| crystal | symmetry | method | remark | piezoelectric coefficient e31 [C/m²] | piezoelectric coefficient e32 [C/m²] | piezoelectric coefficient e33 [C/m²] | piezoelectric coefficient e35 [C/m²] |
|---|---|---|---|---|---|---|---|
| NH4NaPO3F·H2O | Pc | r²SCAN+rVV10 and r²SCAN | signs depend on the cell's orientation | -0.03 | 0.02 | -0.02 | -0.15 |